Simulation summary

Compound; Space group; Method; Remark; Result
ErPt3; Pm-3m; PET-OMat-S (machine-learned potential); -; "volume of the conventional unit cell 68.76 Å³; number of atoms in the cell 4"
Fe2Rh2Pd3; R3m; DFT-r2SCAN; doubtful; "volume of the conventional unit cell (hexagonal axes) 295.1 Å³; number of atoms in the cell 21"
tetragonal Au3 In1; I4/mmm, no. 139; SOGGA; -; conventional cell volume (Z = 4) 281.8 Å³
tetragonal Ag2 Mg5 P4; I-42m, no. 121; DFT-r2SCAN; -; "unit cell volume (Z = 2) 446.8 Å³; volume per atom 20.31 Å³"
cubic Co1 Cu1 Fe1 Pb1; F-43m, no. 216; DFT-PBEsol; -; "conventional cell volume 224.4 Å³; number of atoms in the cell 16"
monoclinic F5 Pt2; C2/c, no. 15; DFT-PBEsol; -; volume of the conventional unit cell (Z = 4) 420.8 Å³
rhombohedral Se1 Te1 Zn2; R3m, no. 160; r²SCAN+rVV10; -; "volume of the unit cell (hexagonal axes) 354.9 Å³; number of formula units Z 3"
tetragonal Ga1 Te2 Tl1; I4/mcm, no. 140; PET-MAD-S 1.6 (machine-learned potential); -; "volume of the unit cell (Z = 4) 507.3 Å³; volume per atom 31.71 Å³"
cubic Al1 Au1 Li1 Sc1; F-43m, no. 216; DFT-r2SCAN; -; unit cell volume (Z = 4) 262.4 Å³
nickeline (NiAs); P63/mmc, no. 194; DFT-PBEsol; -; "unit cell volume 55.46 Å³; number of atoms in the cell 4"
monoclinic C3 Lu2 Re2; C2/m, no. 12; DFT-r2SCAN; -; unit cell volume (Z = 2) 192.5 Å³
C40 NbSi2; -; DFT (LDA); -; "volume of the unit cell (9 atoms) 127.4 Å³; volume per atom 14.16 Å³"
monoclinic Al1 Ga4 In1 P6; Cm, no. 8; GFN1-xTB (tight binding); -; "unit cell volume 545.5 Å³; number of formula units Z 2"
ThCr2Si2-type SrCo2Si2; -; DFT-PBEsol; -; "unit cell volume 159.1 Å³; number of formula units Z 2"
rhombohedral Cu2 Mn3 O8 Sb1; R-3m, no. 166; PBE+U; -; cell volume V (hexagonal axes, Z = 3) 499.0 Å³
HfNb4VN6; P3m1; MACE-MPA-0 (machine-learned potential); -; unit cell volume (12 atoms) 129.2 Å³
Li2AlGa2As; P3m1; DFT-PBEsol; -; "volume of the conventional unit cell 105.8 Å³; number of atoms in the cell 6; volume per atom 17.64 Å³"
wolframite-type GaNbO4; -; MACE-MPA-0 (machine-learned potential); -; "unit cell volume (Z = 2) 133.4 Å³; volume per atom 11.12 Å³"
tetragonal As1 Ni1 Pt5; P4/mmm, no. 123; DFT-PBEsol; -; unit cell volume (Z = 1) 106.4 Å³
D022 TaNi3; I4/mmm; DFT-PBEsol; -; "conventional cell volume 95.19 Å³; number of atoms in the cell 8"
trigonal C2 Sc2 V1; P-3m1, no. 164; DFT-r2SCAN; -; "conventional cell volume (Z = 1) 66.85 Å³; volume per atom 13.37 Å³"
trigonal Mg1 P2 Rh2; P3221, no. 154; DFT-r2SCAN; -; "conventional cell volume 250.2 Å³; number of formula units Z 3"
orthorhombic Cu3 Sc2 Y3; Immm, no. 71; DFT-r2SCAN; -; "cell volume V 348.3 Å³; number of formula units Z 2"
orthorhombic Bi1 Ca1 Cu1; Pnma, no. 62; DFT-PBEsol; -; unit cell volume (Z = 4) 276.4 Å³